Computed values

Calculations on zinc selenite [Pbca] with r²SCAN yield a vibrational Helmholtz energy A_vib at 50 K of 65 meV per atom, a vibrational Helmholtz energy A_vib at 100 K of 63 meV per atom, a vibrational Helmholtz energy A_vib at 200 K of 51 meV per atom, a vibrational Helmholtz energy A_vib at 298 K of 32 meV per atom, a vibrational Helmholtz energy A_vib at 600 K of -63 meV per atom and a vibrational Helmholtz energy A_vib at 1000 K of -243 meV per atom.

Calculations on LaEr3S6 [P21/m] with r²SCAN yield a vibrational Helmholtz energy A_vib at 50 K of 34 meV per atom, a vibrational Helmholtz energy A_vib at 100 K of 30 meV per atom, a vibrational Helmholtz energy A_vib at 200 K of 12 meV per atom, a vibrational Helmholtz energy A_vib at 298 K of -17 meV per atom, a vibrational Helmholtz energy A_vib at 600 K of -146 meV per atom and a vibrational Helmholtz energy A_vib at 1000 K of -377 meV per atom.

With r²SCAN, we obtain for SrMgH4 [Cmc21] a vibrational Helmholtz energy A_vib at 50 K of 124 meV per atom, a vibrational Helmholtz energy A_vib at 100 K of 123 meV per atom, a vibrational Helmholtz energy A_vib at 200 K of 116 meV per atom, a vibrational Helmholtz energy A_vib at 298 K of 104 meV per atom, a vibrational Helmholtz energy A_vib at 600 K of 43 meV per atom and a vibrational Helmholtz energy A_vib at 1000 K of -83 meV per atom.

With r²SCAN, we obtain for 3R-LaCuO2 a vibrational Helmholtz energy A_vib at 50 K of 49 meV per atom, a vibrational Helmholtz energy A_vib at 100 K of 46 meV per atom, a vibrational Helmholtz energy A_vib at 200 K of 31 meV per atom, a vibrational Helmholtz energy A_vib at 298 K of 6 meV per atom, a vibrational Helmholtz energy A_vib at 600 K of -107 meV per atom and a vibrational Helmholtz energy A_vib at 1000 K of -315 meV per atom.

With r²SCAN, we obtain for CdZnGe2As4 [I-4] a vibrational Helmholtz energy A_vib at 50 K of 30 meV per atom, a vibrational Helmholtz energy A_vib at 100 K of 26 meV per atom, a vibrational Helmholtz energy A_vib at 200 K of 5 meV per atom, a vibrational Helmholtz energy A_vib at 298 K of -26 meV per atom, a vibrational Helmholtz energy A_vib at 600 K of -165 meV per atom and a vibrational Helmholtz energy A_vib at 1000 K of -408 meV per atom.

Calculations on Ba3GdRu2O9 [P63/mmc] with r²SCAN yield a vibrational Helmholtz energy A_vib at 50 K of 53 meV per atom, a vibrational Helmholtz energy A_vib at 100 K of 50 meV per atom, a vibrational Helmholtz energy A_vib at 200 K of 36 meV per atom, a vibrational Helmholtz energy A_vib at 298 K of 14 meV per atom, a vibrational Helmholtz energy A_vib at 600 K of -94 meV per atom and a vibrational Helmholtz energy A_vib at 1000 K of -293 meV per atom.

Calculations on Sn3Ge [P-4m2] with r²SCAN yield a vibrational Helmholtz energy A_vib at 50 K of 24 meV per atom, a vibrational Helmholtz energy A_vib at 100 K of 18 meV per atom, a vibrational Helmholtz energy A_vib at 200 K of -8 meV per atom, a vibrational Helmholtz energy A_vib at 298 K of -44 meV per atom, a vibrational Helmholtz energy A_vib at 600 K of -200 meV per atom and a vibrational Helmholtz energy A_vib at 1000 K of -467 meV per atom.

Calculations on Ag3SnCl2F6 [C2/m] with r²SCAN yield a vibrational Helmholtz energy A_vib at 50 K of 36 meV per atom, a vibrational Helmholtz energy A_vib at 100 K of 30 meV per atom, a vibrational Helmholtz energy A_vib at 200 K of 8 meV per atom, a vibrational Helmholtz energy A_vib at 298 K of -23 meV per atom, a vibrational Helmholtz energy A_vib at 600 K of -163 meV per atom and a vibrational Helmholtz energy A_vib at 1000 K of -406 meV per atom.

Calculations on NaPrO2 [I41/amd] with r²SCAN yield a vibrational Helmholtz energy A_vib at 50 K of 46 meV per atom, a vibrational Helmholtz energy A_vib at 100 K of 44 meV per atom, a vibrational Helmholtz energy A_vib at 200 K of 31 meV per atom, a vibrational Helmholtz energy A_vib at 298 K of 9 meV per atom, a vibrational Helmholtz energy A_vib at 600 K of -100 meV per atom and a vibrational Helmholtz energy A_vib at 1000 K of -301 meV per atom.

Calculations on potassium thiotellurite [P21/c] with r2SCAN+rVV10 yield a vibrational Helmholtz energy A_vib at 50 K of 28 meV per atom, a vibrational Helmholtz energy A_vib at 100 K of 23 meV per atom, a vibrational Helmholtz energy A_vib at 200 K of 0.0 meV per atom, a vibrational Helmholtz energy A_vib at 298 K of -34 meV per atom, a vibrational Helmholtz energy A_vib at 600 K of -181 meV per atom and a vibrational Helmholtz energy A_vib at 1000 K of -436 meV per atom.

Calculations on Ti2InN [P63/mmc] with r²SCAN yield a vibrational Helmholtz energy A_vib at 50 K of 54 meV per atom, a vibrational Helmholtz energy A_vib at 100 K of 52 meV per atom, a vibrational Helmholtz energy A_vib at 200 K of 41 meV per atom, a vibrational Helmholtz energy A_vib at 298 K of 21 meV per atom, a vibrational Helmholtz energy A_vib at 600 K of -78 meV per atom and a vibrational Helmholtz energy A_vib at 1000 K of -266 meV per atom.

Calculations on BaSb [P-62m] with r2SCAN+rVV10 yield a vibrational Helmholtz energy A_vib at 50 K of 14 meV per atom, a vibrational Helmholtz energy A_vib at 100 K of 6 meV per atom, a vibrational Helmholtz energy A_vib at 200 K of -28 meV per atom, a vibrational Helmholtz energy A_vib at 298 K of -73 meV per atom, a vibrational Helmholtz energy A_vib at 600 K of -256 meV per atom and a vibrational Helmholtz energy A_vib at 1000 K of -558 meV per atom.